Simulation summary

1. Sn5In5Ca2 (No. 2): DFT (r2SCAN) energy above hull 82 meV/atom, cohesive energy 2.92 eV/atom, states at Fermi level 0.44 per eV per atom, unenhanced Sommerfeld coefficient 12.4 mJ/(mol K²), density 6.27 g/cm³, formation energy with spin-orbit coupling -0.217 eV/atom